DFT results

- TiTaNb2 in Pmmm: r²SCAN conventional cell volume (Z = 1) 70.89 Å³, volume per atom 17.72 Å³
- Rb3NbO4 in I-42m: HSE volume of the unit cell 393.4 Å³, number of atoms in the cell 16
- CaMnF6 in R-3: HSE (remark: doubtful: it relaxed to a cell whose proportions differ from the given one's by over 8%) unit cell volume (hexagonal axes, 24 atoms) 369.6 Å³
- NaNbO3 (sodium niobate) in P4mm: OFR2 volume of the unit cell 61.82 Å³, number of formula units Z 1, volume per atom 12.36 Å³
- Zr4HfWPd2Si8 in Cm: SevenNet-0 (machine-learned potential) (remark: doubtful: it relaxed to a cell whose proportions differ from the given one's by over 8%) conventional cell volume (Z = 2) 523.2 Å³, volume per atom 16.35 Å³
- L12 Pt3Zn in Pm-3m: r²SCAN cell volume 59.26 Å³, number of atoms in the cell 4
- In2PAs in R3m: GGA-PBEsol unit cell volume (hexagonal axes, 12 atoms) 320.1 Å³
- HfSi4C5 in P3m1: GFN1-xTB (tight binding) unit cell volume 122.7 Å³, number of atoms in the cell 10
- Ni7In3 in C2/m: r2SCAN+rVV10 unit cell volume (Z = 2) 259.2 Å³
- FeRu2Co3Ga6 in C2/m: GGA-PBEsol unit-cell volume (24 atoms) 292.5 Å³
- Tl2Ga2Se3Te in P3m1: PBE+D3(BJ) unit cell volume 228.9 Å³, number of atoms in the cell 8
- WIr3Co2 in C2/m: SevenNet-l3i5 (machine-learned potential) cell volume V 163.7 Å³, number of atoms in the cell 12
- RbKPdSe6 in P4_2/m: r2SCAN+rVV10 volume of the conventional unit cell 507.4 Å³, number of formula units Z 2
- CaLa2Sb2Te3 in P4/nmm: r2SCAN+rVV10 cell volume (16 atoms) 500.5 Å³
- Si3CGe2 in P3m1: GGA-PBEsol unit cell volume 104.7 Å³, number of formula units Z 1
- Tb6ThSe8 in C2/m: r²SCAN unit-cell volume 1542 Å³, number of formula units Z 4